Calculated properties

Calculations on SrCuSn2 [Cmcm] with r2SCAN yield a Sr 4d partial density of states at the Fermi level per eV per Sr atom of 0.32, a Cu 3d partial density of states at the Fermi level per eV per Cu atom of 0.11, a Sn 5s partial density of states at the Fermi level per eV per Sn atom of 0.048 and a Sn 5p partial density of states at the Fermi level per eV per Sn atom of 0.36.
Calculations on MgHf4Ti7N12 [P2/m] with r2SCAN yield an atomic volume of 10.3 Å3/atom.
With r2SCAN, we obtain for Si3C [R3m] (at 5 GPa) an avg. NN distance r_NN of 2.001 angstrom, a minimum distance from Si to its nearest neighbors of 1.893 angstrom and a largest Si–ligand distance in the first coordination shell of 2.312 angstrom.
Calculations on KBi2 [C2/m] with r2SCAN+rVV10 yield an incompressibility of 20 GPa.
With r2SCAN, we obtain for VRu5Ga4 [P4/mmm] an intraband plasma frequency of 5.14 eV, a root mean square (RMS) electron velocity on the Fermi surface of 4.71 ×10⁵ m/s, a ρ·λ of 10.9 ×10⁻¹⁶ Ω m², a minimum plasma energy ħω_p of 2.76 eV, a max. plasma freq. of 5.98 eV and a resistivity × MFP along the best axis of 8.16 ×10⁻¹⁶ Ω m².
Calculations on Cd2SnSeTe2 [Immm] with PET-OMat-S (machine-learned potential) yield a lowest zone-centre optic mode frequency (negative when imaginary) of -43.10 cm^-1.
With DD-RSH-CAM+SOC, we obtain for Zn2Sb2O7 [C2/c] (fixed Zn2V2O7 cell) a calculated min. direct gap of 4.400 eV.
With r2SCAN+rVV10, we obtain for HgGa6GeAs8 [F-43m] an E_f of -0.28 eV atom⁻¹.
With r2SCAN, we obtain for Gd2RuB6 [Pbam] a magnetization of 1.66 T and a spin polarization at the Fermi level of 57 %.
With r2SCAN + spin-orbit coupling, we obtain for CoNi2PtN [P4/mmm] a m_L(Ni) with spins along the c direction of 0.024 μB, a m_L(Pt) with spins along the c direction of 0.102 μB and a m_L(N) with spins along the c direction of 0.000 μB.
With GW (G0W0@r2SCAN), we obtain for BaCrF6 [C2/m] a calculated smallest direct gap of 3.44 eV, a calculated band gap in the presence of spin-orbit coupling of 3.43 eV, an energy separation between the spin-up and spin-down valence band maxima of 2.05 eV, a CBM splitting between the two spin channels of 1.36 eV, a spectral weight of the quasiparticle peak at the VBM of 0.71 and a Z factor at the conduction band edge of 0.71.
With r2SCAN + spin-orbit coupling, we obtain for free carriers (electrons) in Na3AlAs2 [Ibam] a (PF/τ)_max (300 K) of 5.4 ×10¹⁰ W/(m K² s), a (PF/τ)_max (600 K) of 19 ×10¹⁰ W/(m K² s) and a (PF/τ)_max (900 K) of 38 ×10¹⁰ W/(m K² s).
With r2SCAN, we obtain for Y2Rh2Cu [Immm] an EFG tensor eigenvalue V_zz for Y of -5.04 ×10²¹ V/m², an asymmetry parameter η of the Y EFG tensor of 0.90, an EFG tensor eigenvalue V_zz for Rh of 14.2 ×10²¹ V/m², an asymmetry parameter η of the Rh EFG tensor of 0.80, an EFG tensor eigenvalue V_zz for Cu of 6.69 ×10²¹ V/m² and an asymmetry parameter η of the Cu EFG tensor of 0.15.
With r2SCAN, we obtain for Mg on AlP(001) a specific interface energy γ_i of 0.168 J m-2.
With spin-polarised G0W0@HSE06, we obtain for ZnNi4O8 [R-3m] an energy of the lowest unoccupied d state relative to the CBM (G0W0 on HSE06) of 0.00 eV.
Calculations on LiAgMnCl4 [Imma] with HSE06 yield a largest sphere-integrated Mn moment magnitude of 4.50 μB.